First-principles data

orthorhombic BaHgS2 (Pmc21, #26), holes; r2SCAN with spin–orbit coupling; Seebeck coefficient at 900 K (doping 1e+18 per cm³) 736 μV/K; Seebeck coefficient at 900 K (doping 1e+19 per cm³) 540 μV/K; Seebeck coefficient at 900 K (doping 1e+20 per cm³) 342 μV/K; Seebeck coefficient at 900 K (doping 1e+21 per cm³) 150 μV/K
cubic barium aluminum niobate (Ba2AlNbO6) (Fm-3m, #225), +2% uniaxial strain along [111]; M06-SX; calculated smallest direct gap 4.981 eV
trigonal barium cadmium tantalate (Ba3CdTa2O9) (P-3m1, #164), Ho_Cd defect; r2SCAN with HSE06 band edges (remark: further charges may be stable); unpaired electrons outside 4f shells (charge +1) 0.00; unpaired electrons outside 4f shells (charge 0) 1
trigonal TlNiIrCl6 (P312, #149); r2SCAN+U+rVV10; formation energy -0.88 eV per atom
RbScTe2 (P-3m1); DFT (PBEsol); calculated band gap 0.71 eV
Li2MgSnTe4 (I-4), (103) surface; r2SCAN+rVV10; surface energy 0.49 J/m²
tetragonal Mg2ZrCu (P4/nmm, #129), (0 0 1) facet; DFT (r2SCAN); surface energy 0.85 J/m²
triclinic C18H10BrFNNiS10 (P1, #1); r2SCAN+rVV10; magnetic moment 0.00 μB per atom
monoclinic rhodium germanide (RhGe) (P21/c, #14); DFT (r2SCAN); interband ε2 (3 eV) 16; interband ε2 (5 eV) 12
tetragonal MgLaY (I4mm, #107), (1 0 0) facet, 9.4 Å film; DFT (r2SCAN); mean distance to the nearest neighbour 3.301 Å; distance between the film's outermost nuclei 8.106 Å; shortest distance between two atoms 3.202 Å
Ca2Zn5Al (Cmcm); DFT (r2SCAN); reflectance (450 nm) 56 %; reflectance (550 nm) 67 %; reflectance (633 nm) 69 %; reflectance (650 nm) 70 %
Zr5N6 (P63/mmc), (11-22) surface; DFT (r2SCAN); work function 2.60 eV
monoclinic SnV4O12 (C2, #5); DFT (r2SCAN); electrons per atom (filled shells, Sn 5s) 0.5; band centre from the valence band top (filled shells, Sn 5s) -6.46 eV; electrons per atom (filled shells, Sn 5p) 0.8; band centre from the valence band top (filled shells, Sn 5p) -4.16 eV; electrons per atom (filled shells, V 3d) 2.9; band centre from the valence band top (filled shells, V 3d) -3.11 eV
tetragonal Hf5AlPb2 (I4/mcm, #140); DFT (r2SCAN); volume 21.5 Å³ per atom
orthorhombic BaSr3In2O6Cl2 (Cmm2, #35); hybrid DFT (HSE06); calculated band gap 3.68 eV
NaLa2OsO6 (P21/c); DFT (r2SCAN); mean spins with what they induce (Os) 3 μB
tetragonal LiYOTe (P4/nmm, #129); DFT (r2SCAN); field gradient Vzz (Li) -0.054 ×10²¹ V/m²; field gradient's asymmetry (Li) 0.00; quadrupole coupling size (Li) 0.052 MHz; highest NQR line (Li) 0.026 MHz; field gradient Vzz (Y) 9.51 ×10²¹ V/m²; field gradient's asymmetry (Y) 0.00
cubic HfPdAgAl (F-43m, #216); DFT (r2SCAN); plasma frequency 4.32 eV; rms Fermi velocity 5.91 ×10⁵ m/s; resistivity times mean free path 15.8 ×10⁻¹⁶ Ω m²
CdSe(0001) contacted by V4As3; DFT (r2SCAN); interface energy 0.74 J/m²
RbCuRu2O8 (R-3); hybrid DFT (HSE06); sizes of the largest moments within atomic spheres (Cu) 0.80 μB; sizes of the largest moments within atomic spheres (Ru) 0.66 μB; sizes of the largest moments within atomic spheres (O) 0.14 μB
tetragonal Cu2BeGeS4 (I-42m, #121); hybrid DFT (HSE06); calculated band gap 1.65 eV
RaSn2Cl6 (C2/m); r2SCAN+rVV10; electron effective mass 0.62 electron masses
Ag2ZnSiSe4 (I-4), Al on Si's site, in the growth that favours it most; r2SCAN with HSE06 band edges; formation energy with Fermi level at valence band top (charge 0) 0.89 eV; formation energy with Fermi level at valence band top (charge -1) 1.08 eV
monoclinic Ag2HgSiSe3S (Cm, #8); r2SCAN with spin–orbit coupling (remark: The undoped crystal's own electrons and holes change the coefficient by 10 μV/K or more up to 10¹⁸ per cm³ at 600 K and up to 10¹⁹ at 900 K, and the second set's often at heavier doping and lower temperature too. Those values, of which some even have their sign reversed, hang on the gap, and on giving electrons and holes the same relaxation time. r2SCAN usually makes a gap too narrow. HSE06 gives these bands a gap of 1.21 eV); undoped Seebeck coefficient (best conducting, 600 K) -347 μV/K; undoped Seebeck coefficient (best conducting, 900 K) -258 μV/K; undoped Seebeck coefficient (second, 600 K) -326 μV/K; undoped Seebeck coefficient (second, 900 K) -246 μV/K; undoped Seebeck coefficient (third, 600 K) -429 μV/K; undoped Seebeck coefficient (third, 900 K) -284 μV/K
non-crystalline Ge9Si9As33Se9.3S39.7 (at.%); hybrid DFT (HSE06) (remark: a learned potential made the glass); calculated gap without tail states 2.431 eV
hexagonal SrBi2O6 (P63/mcm, #193), electrons; HSE06 with spin–orbit coupling; Seebeck coefficient at 600 K (doping 1e+18 per cm³) -479 μV/K; Seebeck coefficient at 600 K (doping 1e+19 per cm³) -284 μV/K; Seebeck coefficient at 600 K (doping 1e+20 per cm³) -118 μV/K
orthorhombic Ti5Pt (Cmmm, #65); DFT (r2SCAN); electrons per atom (filled shells, Ti 3d) 2.9; band centre from the Fermi level (filled shells, Ti 3d) -1.27 eV; electrons per atom (filled shells, Pt 5d) 8.9; band centre from the Fermi level (filled shells, Pt 5d) -4.31 eV
MgTiPd4Zn2 (P4/mmm); DFT (r2SCAN); resistivity times mean free path along worst axis 20.7 ×10⁻¹⁶ Ω m²
m-hafnium oxide, C_O-Ti_Hf; PBE0; transition level above valence band (+4/+2) 2.68 eV; transition level above valence band (+2/-2) 3.57 eV
trigonal NaGaSbH (P3m1, #156); DFT (PBEsol); hole mass (harmonic mean over directions) 0.129 m_e; shear modulus (Hill average) 18.32 GPa; Young's modulus (Hill average) 45.21 GPa; elastic constant C11 82.22 GPa; elastic constant C12 27.06 GPa
monoclinic Cs2NiRhS4 (P2/c, #13), -3% uniaxial strain along [010]; DFT (r2SCAN); longest distance from Cs to its first shell of neighbours 3.707 Å; mean transverse strain 0.759 %
CdCrO4 (Cmcm); DFT (r2SCAN); elastic constant (C11) 154 GPa; elastic constant (C12) 43.8 GPa; elastic constant (C13) 65.6 GPa; elastic constant (C22) 67.9 GPa; elastic constant (C23) 29.2 GPa; elastic constant (C33) 87.6 GPa